When Ag5CuSn2 in Pm, No. 6 is calculated with PET-OMat-S (machine-learned potential), the unit cell volume is 149.5 Å³ and the number of formula units Z is 1.
We ran MACE-MPA-0 (machine-learned potential) on YScAl2O6 in P-3m1, No. 164 and found that its unit cell volume is 113.1 Å³ and its number of formula units Z is 1.
We ran MACE-MPA-0 (machine-learned potential) on TaW in Cmmm and found that its unit cell volume is 67.95 Å³ and its number of formula units Z is 2.
When Nb3Ru in Immm, No. 71 is calculated with optB86b-vdW, the unit cell volume is 132.9 Å³ and the number of atoms in the cell is 8.
We ran vdW-DF-cx on W2IrCuAl2 in F222, No. 22 and found that its unit cell volume (24 atoms) is 360.5 Å³.
When GdC2 in I4/mmm, No. 139 is calculated with vdW-DF3-opt2, the unit cell volume is 85.56 Å³ and the number of formula units Z is 2.
When Pb4TeS3 in Pm-3m, No. 221 is calculated with PBEsol, the unit cell volume is 221.7 Å³, the number of formula units Z is 1 and the volume per atom is 27.71 Å³.
When Li3MgZn6Al2 in R3m is calculated with r²SCAN, the unit cell volume (hexagonal axes, 36 atoms) is 574.5 Å³.
We ran LDA on CsLiZrF6 in P312 and found that its unit cell volume (Z = 1) is 153.6 Å³.
When SrZnCdF6 in P312, No. 149 is calculated with PBEsol, the unit cell volume (Z = 1) is 137.5 Å³ and the volume per atom is 15.27 Å³.
When stishovite (SiO2) in P42/mnm is calculated with LDA, the unit cell volume (6 atoms) is 46.14 Å³ and the volume per atom is 7.690 Å³.
We ran PBEsol on Cd2TeSe in P-4m2, No. 115 and found that its unit cell volume is 124.6 Å³ and its number of formula units Z is 1.
When GeTe in Cmc21, No. 36 is calculated with r2SCAN+rVV10, the unit cell volume is 247.0 Å³ and the number of atoms in the cell is 8.
We ran PBE on TiNi3Al2 in P-3m1, No. 164 and found that its unit cell volume (Z = 1) is 75.63 Å³.
We ran r2SCAN+U on TiGe2O6 in Pbcn and found that its unit cell volume is 342.4 Å³, its number of formula units Z is 4 and its volume per atom is 9.510 Å³.
We ran PBE on La8Ni4Al4I3 in P-6m2 and found that its unit cell volume (Z = 1) is 586.1 Å³.
When BeAlB in F-43m, No. 216 is calculated with r2SCAN+rVV10, the unit cell volume (Z = 4) is 121.0 Å³.
When In2GaP3 in P3m1, No. 156 is calculated with PET-OMAD-S (machine-learned potential), the unit cell volume is 283.8 Å³ and the number of formula units Z is 2.
When DyRu3B2 in P6/mmm is calculated with PBE, the unit cell volume (6 atoms) is 79.26 Å³.
We ran MS-PBEl on MnPt in P4/mmm and found that its unit cell volume (Z = 1) is 28.82 Å³ and its volume per atom is 14.41 Å³.
We ran MACE-MPA-0 (machine-learned potential) on AlLuO3 in P3m1, No. 156 and found that its unit cell volume is 61.83 Å³ and its number of formula units Z is 1.
When Ti3Au2In in P4/mmm, No. 123 is calculated with HSE06 (remark: doubtful), the unit cell volume is 106.0 Å³ and the number of formula units Z is 1.
When MgScPtCu in F-43m, No. 216 is calculated with r²SCAN, the unit cell volume (16 atoms) is 261.4 Å³.
We ran r2SCAN+D3(BJ) on HfSnSe2Te2 in C2/m and found that its unit cell volume is 340.3 Å³ and its number of atoms in the cell is 12.